Calculated properties

r²SCAN gives Nb4SiC2 (Cmcm) a ρ × λ (worst axis) of 26.2 ×10⁻¹⁶ Ω m².
r²SCAN gives LaAgGa₃ (I4̄m2, No. 119) a ρ × λ (worst axis) of 21.2 ×10⁻¹⁶ Ω m².